| Compound | Space group | Case | Theory | Result |
|---|---|---|---|---|
| Sc$_{2}$O$_{2}$Se | P$\bar{3}$m1 | - | DFT-r2SCAN | r2SCAN band gap without spin-orbit coupling 1.42 eV |
| Ru$_{4}$FeGa$_{5}$(110) | P4/mmm | slab thickness = 8.4 Å | HSEsol | magnetic moment 0.39 μB/atom |
| LiScNiPb | F$\bar{4}$3m | - | DFT-r2SCAN | electron DOS mass m$_{de}$ 5.1 m₀; effective density of states for electrons at room temperature 2.9e+20 cm⁻³; gap to the next-higher conduction band 1.40 eV; m$_{h}$* 0.38 m₀; density of states effective mass of holes 2.3 m₀; effective valence band density of states (300 K) 8.5e+19 cm⁻³ |
| I41/amd ScVO4(101) on F-43m Li2AgSb(110) | - | - | r2SCAN+rVV10 with HSE06 band edges | VBM of ScVO$_{4}$ relative to Li$_{2}$AgSb -4.31 eV; CBM of ScVO$_{4}$ relative to Li$_{2}$AgSb -0.84 eV |
| AuSiP | R3m | - | DFT-r2SCAN | phonon cutoff frequency 564 cm^-1; maximum ω$_{LO}$(Γ) 564 cm^-1; average phonon frequency ⟨ω⟩ 258 cm^-1; Θ$_{D}$ from the first moment of the phonon DOS 495 K; maximum phonon gap width Δω$_{max}$ 118 cm^-1; phonon zero-point energy E$_{ZP}$ 48.0 meV per atom |
| Li$_{2}$CaZrS$_{4}$ | P2/m | - | DFT-r2SCAN | electron DOS mass m$_{de}$ 0.86 m₀; effective density of states for electrons at room temperature 2e+19 cm⁻³; gap to the next-higher conduction band 1.44 eV; m$_{h}$* 1.0 m₀; density of states effective mass of holes 3.2 m₀; effective valence band density of states (300 K) 1.5e+20 cm⁻³ |
| antifluorite K$_{2}$Te(111) | - | terminated by K over Te, from the bulk band edges | r2SCAN+rVV10 | surface ionization potential (IP) 3.77 eV |
| SrCuSn$_{2}$Si | I4mm | - | PET-OMat-S (machine-learned potential) | mean atomic volume 23.6 Å³ per atom |
| tetragonal AlBaGa2Ru | P4/mmm | 99Ru Mössbauer spectrum | DFT-r2SCAN | ruthenium isomer shift referenced to metallic ruthenium -0.23 mm/s; Ru quadrupole coupling constant 0.03 mm/s; V$_{zz}$ at the Ru nucleus 0.41 ×10²¹ V/m²; η$_{Q}$(Ru) 0.00 |
| Cu$_{2}$CoO$_{3}$ | Pmmn | evaluated at temperature T = 600 K | r2SCAN+U | cubic anharmonic force as a percentage of the harmonic force at classical thermal displacements 29; percentage contribution of four-phonon processes to the scattering of heat-carrying phonons 17; percentage of κ$_{lat}$ carried by phonon coherences 8 |
| Sc4SiN3 | P63/mmc | - | DFT-r2SCAN | L* 68; colour parameter a* 7; b* 4; CIELAB chroma C* 8 |
| Pd$_{5}$Cu$_{4}$ | I4/mmm | - | DFT-PBEsol | density of states within about 0.4 eV of the Fermi energy 0.972 states/eV per atom |